Simulation summary

We ran PET-MAD-S 1.6 (machine-learned potential) on CuAlMo2Se8 (space group P2, #3) and found that its cell volume V is 247.1 Å³ and its number of atoms in the cell is 12.
We ran PET-MAD-S 1.6 (machine-learned potential) on Mo2Cu (space group I4/mmm) and found that its cell volume V (Z = 2) is 87.73 Å³.
When RbAuS (space group Cmcm, #63) is calculated with DFT (r2SCAN), the cell volume V (12 atoms) is 363.1 Å³ and the volume per atom is 30.26 Å³.
When Ti2Nb3B6 (space group Cmmm, #65) is calculated with DFT (r2SCAN), the cell volume V is 230.1 Å³, the number of atoms in the cell is 22 and the volume per atom is 10.46 Å³.
When CuC2NH2Br (space group P-1, #2) is calculated with PBEsol+D3, the cell volume V (14 atoms) is 177.6 Å³.
When Mo3P (space group Pm-3n, #223) is calculated with TM, the cell volume V is 113.7 Å³ and the number of atoms in the cell is 8.
When Cd5Be3Se4Te4 (space group R3m, #160) is calculated with MACE-MPA-0 (machine-learned potential), the cell volume V (hexagonal axes, 48 atoms) is 1346 Å³.
When RuOs2Pd4 (space group C2/m, #12) is calculated with hybrid DFT (HSE06), the cell volume V is 199.8 Å³, the number of atoms in the cell is 14 and the volume per atom is 14.27 Å³.